DFT results

MgBa2H6 (P-3m1, no. 164)
functional: DFT-HSE06
cell volume (9 atoms): 126.1 Å³

Fe (I4/mmm)
functional: DFT-r2SCAN
cell volume (2 atoms): 23.16 Å³

Li2GeS3 (C2/m)
functional: DFT-r2SCAN
cell volume (Z = 4): 498.7 Å³

AuAg3Ta6 (Amm2, no. 38)
functional: EAM (force field)
remark: doubtful: it relaxed to a cell whose proportions differ from the given one's by over 8%
cell volume (Z = 2): 365.0 Å³